Simulation summary

BiSbTe (Pnma) was studied in r²SCAN+rVV10, where its real part of the dielectric function at 633 nm equals 7.4 and its Im(ε) at 633 nm equals 30. Within r2SCAN, BaCa5Mg6 (Cmmm) is found to have a real part of the dielectric function at 633 nm of -5.2 and an Im(ε) at 633 nm of 10. Within r2SCAN, SrAg11Zn (C2/m) is found to have a real part of the dielectric function at 633 nm of -18 and an Im(ε) at 633 nm of 6.9. Y5AuZn2 (I4/mcm) was studied in r2SCAN, where its real part of the dielectric function at 633 nm equals -8.8 and its Im(ε) at 633 nm equals 12.